First-principles data

Compound	Space group	Functional	Remark	Result
monoclinic In1 S1 Se1	P21/c	r2SCAN+SOC	-	ni(900 K) 1.1e+16 per cm³
orthorhombic Ge1 Rh1 Ta1	Pnma	r2SCAN+SOC	The undoped crystal's own electrons and holes change the coefficient by 10 μV/K or more up to 10²¹ per cm³ at 300 K, up to 10²¹ at 600 K and up to 10²¹ at 900 K, and the second set's often at heavier doping and lower temperature too. Those values hang on the overlap, and on giving electrons and holes the same relaxation time. HSE06 gives these bands no gap	ni(300 K) 3.8e+20 per cm³; ni(600 K) 5.3e+20 per cm³; ni(900 K) 7.8e+20 per cm³
triclinic Ca5 Mo2 N7	P-1	r2SCAN+SOC	The undoped crystal's own electrons and holes change the coefficient by 10 μV/K or more up to 10¹⁸ per cm³ at 900 K, and the second set's often at heavier doping and lower temperature too. Those values hang on the gap, and on giving electrons and holes the same relaxation time. r2SCAN usually makes a gap too narrow. HSE06 gives these bands a gap of 2.20 eV; The holes are so heavy that they may hop rather than move in bands, which the calculation assumes	ni(900 K) 7.5e+16 per cm³
Ag2TeSe2S	Cc	r2SCAN+SOC	The undoped crystal's own electrons and holes change the coefficient by 10 μV/K or more up to 10¹⁸ per cm³ at 600 K and up to 10¹⁹ at 900 K, and the second set's often at heavier doping and lower temperature too. Those values hang on the gap, and on giving electrons and holes the same relaxation time. r2SCAN usually makes a gap too narrow. HSE06 gives these bands a gap of 1.24 eV	ni(600 K) 7.6e+16 per cm³; ni(900 K) 2.1e+18 per cm³
tetragonal Bi2 O1 Sr4	I4/mmm	r2SCAN+SOC	The undoped crystal's own electrons and holes change the coefficient by 10 μV/K or more up to 10¹⁸ per cm³ at 900 K, and the second set's often at heavier doping and lower temperature too. Those values hang on the gap, and on giving electrons and holes the same relaxation time. r2SCAN usually makes a gap too narrow. HSE06 gives these bands a gap of 0.86 eV	ni(600 K) 1.3e+16 per cm³; ni(900 K) 3.2e+17 per cm³
rhombohedral Hg1 S1 Se1 Zn1	R3m	r2SCAN+SOC	The undoped crystal's own electrons and holes change the coefficient by 10 μV/K or more up to 10¹⁸ per cm³ at 600 K and up to 10¹⁹ at 900 K, and the second set's often at heavier doping and lower temperature too. Those values hang on the gap, and on giving electrons and holes the same relaxation time. r2SCAN usually makes a gap too narrow. HSE06 gives these bands a gap of 1.18 eV	ni(600 K) 3.5e+16 per cm³; ni(900 K) 5.3e+17 per cm³
In2SiS3	P-1	r2SCAN+SOC	The undoped crystal's own electrons and holes change the coefficient by 10 μV/K or more up to 10¹⁸ per cm³ at 900 K, and the second set's often at heavier doping and lower temperature too. Those values hang on the gap, and on giving electrons and holes the same relaxation time. r2SCAN usually makes a gap too narrow. HSE06 gives these bands a gap of 1.02 eV	ni(600 K) 2.9e+16 per cm³; ni(900 K) 7.2e+17 per cm³
Ba4AsPO	Cmcm	r2SCAN+SOC	The undoped crystal's own electrons and holes change the coefficient by 10 μV/K or more up to 10¹⁸ per cm³ at 900 K, and the second set's often at heavier doping and lower temperature too. Those values hang on the gap, and on giving electrons and holes the same relaxation time. r2SCAN usually makes a gap too narrow. HSE06 gives these bands a gap of 1.19 eV	ni(600 K) 4.9e+15 per cm³; ni(900 K) 2.4e+17 per cm³
tetragonal B2 Hf3 Ir5	P4/mbm	r2SCAN+SOC	The undoped crystal's own electrons and holes change the coefficient by 10 μV/K or more up to 10²¹ per cm³ at 300 K, up to 10²¹ at 600 K and up to 10²¹ at 900 K, and the second set's often at heavier doping and lower temperature too. Those values, of which some even have their sign reversed, hang on the overlap, and on giving electrons and holes the same relaxation time. r2SCAN can close a real gap. HSE06 gives these bands no gap	ni(300 K) 1.1e+22 per cm³; ni(600 K) 1.1e+22 per cm³; ni(900 K) 1.1e+22 per cm³